{"formula": "SrCu₂Zn", "sg": "R3̄m, rhombohedral", "xc": "r2SCAN", "real dielectric function ε_1(633 nm)": -10, "imaginary part of the relative permittivity at 633 nm": 5.0}
{"formula": "V₆Mo", "sg": "R3̄, rhombohedral", "case": "+1.5% equibiaxial strain in (0001)", "xc": "HSE06", "computed band gap [eV]": 0.00}
{"formula": "P3121 Te(10-10) on P21/m PbTi3O7(100)", "xc": "r²SCAN+rVV10", "work per unit area to separate the interface into two free surfaces [J m⁻²]": 0.293, "minimum atom–atom distance between film and substrate [Å]": 2.80, "dipole potential step across the interface [eV]": 0.113}
{"formula": "C₈H₆AgF₆N₄P", "sg": "Fdd2, orthorhombic", "xc": "r²SCAN+rVV10", "electron effective mass m* [m_e]": 4.60}
{"formula": "Ba2CaCl6", "sg": "P-62m", "case": "on the lattice of Ba2SrCl6", "xc": "r²SCAN+D3(BJ)", "wavenumber of the lowest-lying optical phonon at the Brillouin zone centre (negative if imaginary) [cm^-1]": 58.14, "average electronic part of the relative permittivity": 3.135, "long-wavelength index of refraction (isotropic average)": 1.771, "n_e − n_o": -0.025}
{"formula": "CdBO2(OH)", "sg": "P21/c", "xc": "r²SCAN shifted to the HSE06 gap", "refractive index at 589 nm in a direction 33° from the a axis": 1.69, "index of refraction at 589 nm for light polarized 54° from the c-axis": 1.77, "refractive index n_b at 589 nm": 1.78}
{"formula": "Mn₁₂P₅", "sg": "I4/m, tetragonal", "xc": "r2SCAN", "Mn 3d orbital occupancy per atom": 5.8, "E_F-referenced center of mass of the occupied Mn 3d partial DOS [eV]": -2.62, "P 3p orbital occupancy per atom": 4.0, "E_F-referenced center of mass of the occupied P 3p partial DOS [eV]": -5.40}
{"formula": "TiTaMnCo", "sg": "P4mm, tetragonal", "xc": "r2SCAN", "absorption cross section per particle volume (C_abs/V) for a small sphere immersed in water, 400 to 700 nm [μm²/μm³]": 7.3, "absorption cross section per particle volume (C_abs/V) for a small sphere immersed in water, 700 to 1350 nm [μm²/μm³]": 3.8}
{"formula": "Ti₆RhC₄", "sg": "Cmcm, orthorhombic", "xc": "r2SCAN", "L*": 75, "a* (CIELAB colour)": -1, "CIELAB b* (+ yellow, − blue)": 0.00, "CIELAB chroma C*": 1}
{"formula": "NbCrSi", "sg": "P6̄2m, hexagonal", "xc": "r2SCAN", "root-mean-square displacement of Nb along one axis at 298 K [Å]": 0.058, "root-mean-square displacement of Cr along one axis at 298 K [Å]": 0.065, "root-mean-square displacement of Si along one axis at 298 K [Å]": 0.065}
{"formula": "MnSnSb", "sg": "Fmmm", "xc": "r2SCAN", "elastic constant C11 [GPa]": 87.3, "elastic constant C12 [GPa]": 44.2, "elastic constant C13 [GPa]": 35.4, "elastic constant C22 [GPa]": 118, "elastic constant C23 [GPa]": 29.4, "elastic constant C33 [GPa]": 110}
{"formula": "SrMg₁₀Pd₂", "sg": "Fmmm, orthorhombic", "xc": "r2SCAN", "plasma frequency [eV]": 4.64, "square root of the mean-square Fermi velocity [×10⁵ m/s]": 6.49, "ρλ [×10⁻¹⁶ Ω m²]": 16.2, "ω_p,min [eV]": 4.39, "maximum Drude plasma frequency [eV]": 4.91, "ρ_0λ along the best axis [×10⁻¹⁶ Ω m²]": 14.6}